Ba6Au3Sn intermetallic (P2_1/m) / r2SCAN / intraband plasma frequency 1.32 eV / root-mean-square Fermi velocity 2.05 ×10⁵ m/s / λ × ρ_0 62.2 ×10⁻¹⁶ Ω m² / ħω_p,min 1.10 eV / largest principal plasma frequency 1.51 eV / resistivity × MFP along the best axis 51.2 ×10⁻¹⁶ Ω m²
HfIrAl intermetallic (Cmcm) / r2SCAN / Al–Al nearest-neighbor distance 2.61 Å / first-neighbor distance r(Ir–Al) 2.62 Å / first-neighbor distance r(Hf–Ir) 2.77 Å
La4RuSe3 (lanthanum ruthenium selenide) (P2/c) / r2SCAN+rVV10 / orbital-resolved DOS at E_F for La 5d (eV⁻¹ per La atom) 0.80 / orbital-resolved DOS at E_F for La 4f (eV⁻¹ per La atom) 0.077 / orbital-resolved DOS at E_F for Ru 4d (eV⁻¹ per Ru atom) 0.20 / orbital-resolved DOS at E_F for Se 4p (eV⁻¹ per Se atom) 0.072
Sc2AlN3 (scandium aluminum nitride) (I4/mmm) / PBEsol (remark: doubtful: two programs disagree under PBEsol) / lowest optical phonon frequency at Γ (imaginary shown as negative) 132.3 cm^-1
SrIr2O6 (strontium iridium oxide) (P-31m) / GW (G0W0@r2SCAN) / Z_VBM 0.65 / quasiparticle weight at the conduction band minimum 0.64
Ni8ZnGe2 (nickel zinc germanide) (Immm) / r2SCAN / g(E_F) 0.62 per eV per atom
Fe4Ga3 (I4/mmm) / LDA / total magnetic moment per atom 1.31 μ_B/atom
TmPt2Si (thulium platinum silicide) (Pnma) / r2SCAN / ε_2 at 0.5 eV excluding the intraband (Drude) term 30 / ε_2 at 0.75 eV excluding the intraband (Drude) term 27 / ε_2 at 1 eV excluding the intraband (Drude) term 19 / ε_2 at 1.25 eV excluding the intraband (Drude) term 22 / ε_2 at 1.5 eV excluding the intraband (Drude) term 20 / ε_2 at 2 eV excluding the intraband (Drude) term 21
Al4SiO8 (C2/m), aluminum self-interstitial / r2SCAN with HSE06 band edges (remark: further charges may be stable) / E_ZPL (hole capture, initial charge +2) 4.32 eV / lattice relaxation energy for hole capture by the +2 charge state 2.44 eV / mean energy of the phonons coupled to hole capture by a centre of charge +2 57 meV / Huang–Rhys factor S (lower bound, hole capture, q = +2) 42.4 / classical energy barrier for hole capture by multiphonon emission at charge +2 0.36 eV / peak emission energy E_em for hole capture at charge +2 (if radiative) 1.89 eV
Sc2MnRh9 intermetallic (P4/mmm) / r2SCAN / largest sphere-integrated spin magnetisation 3.77 μ_B
YRhAs (yttrium rhodium arsenide) (P-62m) / r2SCAN / g(E_F) 0.65 per eV per atom
C10H6Cl4CuI2N2 (C2/m) / r2SCAN+rVV10 / E_hull 292 meV/atom / atomization energy per atom 4.59 eV/atom / calculated density 2.61 g/cm3 / ΔE_f with SOC -0.069 eV/atom
La2Y5Hf6N15 (Cm), (001) surface / r2SCAN / γ_surf 1.44 J m⁻²
copper selenite (CuSeO3) (P-1) / HSE06 / calculated minimum direct band gap 3.17 eV
TiCuPSe5 (P-1) / r2SCAN+rVV10 / first-neighbor distance r(P–Se) 2.12 Å / first-neighbor distance r(Cu–Se) 2.36 Å / first-neighbor distance r(Ti–Se) 2.48 Å
Sr3TeS2 (Immm) / r2SCAN+rVV10 / first-neighbor distance r(Sr–S) 2.98 Å / first-neighbor distance r(Sr–Te) 3.15 Å